First-principles data

Calculations on the rubidium potassium bromide Rb3K5Br8 (R-3m) with r2SCAN+rVV10 shifted to the HSE06 gap yield a n(0) of 1.61, an optical permittivity ε_opt of 2.58, a n(589 nm) of 1.63, a long-wavelength Δn of 0.000, a double refraction for 589 nm light of 0.000 and an Abbe no. of 39. Calculations on Hg2Sb3Br (C2/c) with r2SCAN+rVV10 shifted to the HSE06 gap yield a n(0) of 3.58, an optical permittivity ε_opt of 12.8, a n(589 nm) of 4.76, a long-wavelength Δn of 0.271, a double refraction for 589 nm light of 0.578 and a direct absorption edge (α = 1 μm⁻¹) of 1.53 eV. With r2SCAN shifted to the HSE06 gap + SOC, we obtain for PbAsO2Cl (P212121) a n(0) of 2.10, an optical permittivity ε_opt of 4.42, a n(589 nm) of 2.18, a long-wavelength Δn of 0.037, a double refraction for 589 nm light of 0.040 and an Abbe no. of 19. Calculations on the lead cadmium fluoride PbCdF6 (R-3) with r2SCAN shifted to the HSE06 gap yield a n(0) of 1.57, an optical permittivity ε_opt of 2.47, a n(589 nm) of 1.59, a long-wavelength Δn of 0.014, a double refraction for 589 nm light of 0.015 and an Abbe no. of 35. With r2SCAN shifted to the HSE06 gap, we obtain for Hg-1223 (Ba2Ca2Cu3HgO8) a n(0) of 2.41, an optical permittivity ε_opt of 5.82, a n(589 nm) of 3.04, a long-wavelength Δn of 0.410, a double refraction for 589 nm light of 1.137 and a direct absorption edge (α = 1 μm⁻¹) of 2.39 eV. With r2SCAN+rVV10 shifted to the HSE06 gap, we obtain for C4H5FO2 (P21/c) a n(0) of 1.63, an optical permittivity ε_opt of 2.67, a n(589 nm) of 1.67, a long-wavelength Δn of 0.107, a double refraction for 589 nm light of 0.116 and an Abbe no. of 25. With r2SCAN+rVV10 shifted to the HSE06 gap, we obtain for the potassium barium bromide K4BaBr6 (Cmcm) a n(0) of 1.67, an optical permittivity ε_opt of 2.78, a n(589 nm) of 1.70, a long-wavelength Δn of 0.017, a double refraction for 589 nm light of 0.018 and an Abbe no. of 36. Calculations on FrNa2Cu3P2 (R-3m) with r2SCAN shifted to the HSE06 gap yield a n(0) of 2.91, an optical permittivity ε_opt of 8.49, a n(589 nm) of 4.15, a long-wavelength Δn of 0.412, a double refraction for 589 nm light of 1.549 and a direct absorption edge (α = 1 μm⁻¹) of 1.17 eV. With r2SCAN+rVV10 shifted to the HSE06 gap, we obtain for K2PaCl4F2 (C2/m) a n(0) of 1.62, an optical permittivity ε_opt of 2.63, a n(589 nm) of 1.64, a long-wavelength Δn of 0.071, a double refraction for 589 nm light of 0.076 and an Abbe no. of 53. Calculations on LaPoF (P63/mmc) with r2SCAN shifted to the HSE06 gap yield a n(0) of 2.81, an optical permittivity ε_opt of 7.88, a n(589 nm) of 3.18, a long-wavelength Δn of 0.207, a double refraction for 589 nm light of 0.424 and a direct absorption edge (α = 1 μm⁻¹) of 1.38 eV. With r2SCAN shifted to the HSE06 gap + SOC, we obtain for the rubidium lithium lead bromide Rb2LiPbBr5 (Cmc21) a n(0) of 1.88, an optical permittivity ε_opt of 3.55, a n(589 nm) of 1.96, a long-wavelength Δn of 0.056, a double refraction for 589 nm light of 0.071 and an Abbe no. of 16. With r2SCAN+rVV10 shifted to the HSE06 gap, we obtain for BaNdAgTe2Se (Cmcm) a n(0) of 2.78, an optical permittivity ε_opt of 7.71, a n(589 nm) of 3.17, a long-wavelength Δn of 0.081, a double refraction for 589 nm light of 0.185 and a direct absorption edge (α = 1 μm⁻¹) of 1.93 eV. With r2SCAN shifted to the HSE06 gap, we obtain for the magnesium cadmium sulfide MgCdS2 (P-4m2) a n(0) of 2.12, an optical permittivity ε_opt of 4.49, a n(589 nm) of 2.21, a long-wavelength Δn of 0.007, a double refraction for 589 nm light of 0.005 and an Abbe no. of 16. Calculations on C24H26N6O4 (P-1) with r2SCAN+rVV10 shifted to the HSE06 gap yield a n(0) of 1.76, an optical permittivity ε_opt of 3.11, a n(589 nm) of 1.81, a long-wavelength Δn of 0.148, a double refraction for 589 nm light of 0.152 and an Abbe no. of 23. Calculations on Ca4AsTe2Cl (P2/m) with r2SCAN+rVV10 shifted to the HSE06 gap yield a n(0) of 2.44, an optical permittivity ε_opt of 5.94, a n(589 nm) of 2.68, a long-wavelength Δn of 0.036, a double refraction for 589 nm light of 0.083 and a direct absorption edge (α = 1 μm⁻¹) of 1.84 eV. With r2SCAN+rVV10 shifted to the HSE06 gap, we obtain for Cd3Se2S (Cc) a n(0) of 2.43, an optical permittivity ε_opt of 5.89, a n(589 nm) of 2.65, a long-wavelength Δn of 0.001, a double refraction for 589 nm light of 0.003 and a direct absorption edge (α = 1 μm⁻¹) of 1.72 eV.